Computed values

HSEsol run on Hg3CdTe4 (P-43m) finished: magnetic moment = 0.00 μB per formula unit
r2SCAN run on K3Nb3O6(BO3)2 (P31m) finished: magnetic moment = 0.00 μB per formula unit
r2SCAN run on YAg2ScO4 (Pnnm) finished: magnetic moment = 0.00 μB per formula unit
PBE run on HfF4 (hafnium tetrafluoride) (Cmcm) finished: magnetic moment = 0.00 μB per formula unit
HSE06 run on Ti3WSb2O12 (R-3c) finished: magnetic moment = 0.00 μB per formula unit
r2SCAN run on D03 NdMg3 (remark: 4f moments left out) finished: magnetic moment = 0.00 μB per formula unit
r2SCAN run on Li2MgVSi5O13 (P-1) (remark: the magnetic order is undecided) finished: magnetic moment = 0.00 μB per formula unit
r2SCAN run on Na2CdRhF8 (Cmmm) finished: magnetic moment = 0.00 μB per formula unit
r2SCAN run on Gd3NiPdAgIn3 (P-6) finished: magnetic moment = 22.53 μB per formula unit
PBEsol run on PbRuO3 (Pm-3m) (remark: another spin order may be lower) finished: magnetic moment = 1.21 μB per formula unit
r2SCAN run on Mg3Co6IrZnP6 (R-3m) finished: magnetic moment = 0.00 μB per formula unit
PBE run on CrSiS3 (Cmce) finished: magnetic moment = 0.00 μB per formula unit
r2SCAN+rVV10 run on Na2NpCl5 (Cmcm) finished: magnetic moment = 4.0 μB per formula unit
HSE06+D3 run on HgCdPo2 (Pnma) finished: magnetic moment = 0.00 μB per formula unit
PBE run on TmAu2 (Imma) (remark: 4f moments left out) finished: magnetic moment = 0.00 μB per formula unit
PBE0 run on Ra2LaReO6 (Fm-3m) finished: magnetic moment = 0.00 μB per formula unit